Calculated properties

crystal; symmetry; functional; result
K2S; Fm-3m; r²SCAN; unit cell volume (Z = 4) 406.7 Å³
MgZn2S2Se; I-4m2; GGA-PBEsol; "unit cell volume 255.4 Å³; number of formula units Z 2; volume per atom 21.29 Å³"
intermetallic Nb₂Ga; I4/mmm; WC; "unit cell volume (Z = 2) 100.7 Å³; volume per atom 16.79 Å³"
intermetallic ScPdAuSn; F-43m; HSE; "cell volume V 294.8 Å³; number of atoms in the cell 16"
ClFeO; Cm; r2SCAN+U; "cell volume V 511.8 Å³; number of atoms in the cell 30"
Ge₂SSe; P3m1; rev-vdW-DF2; "volume of the unit cell 99.36 Å³; number of formula units Z 1"
intermetallic Ag₃HgLi₁₂; Pm-3m; GGA-PBE; "cell volume 270.7 Å³; number of atoms in the cell 16"
HfTa₂C₃ (hafnium tantalum carbide); P-3m1; r²SCAN; "volume of the conventional unit cell 69.18 Å³; number of atoms in the cell 6; volume per atom 11.53 Å³"
Ga2AlPAs2; P3m1; GGA-PBE; volume of the unit cell (Z = 1) 136.1 Å³
2H-GeSi; -; GFN1-xTB (tight binding); "unit-cell volume 92.64 Å³; number of formula units Z 2; volume per atom 23.16 Å³"
BiCs₃CuRb₂Sb; R3m; HSE; "volume of the conventional unit cell (hexagonal axes) 1058 Å³; number of formula units Z 3"
Ca2CuAu4Al3; P-4m2; r²SCAN; "unit cell volume 198.9 Å³; number of atoms in the cell 10"